- OsPS (P2$_1$/c, No. 14): HSE06 + SOC undoped Seebeck coefficient with scattering by density of states (900 K) -354 μV/K
- RhAsTe (P213): HSE06 + SOC undoped Seebeck coefficient with scattering by density of states (600 K) 742 μV/K, undoped Seebeck coefficient with scattering by density of states (900 K) 463 μV/K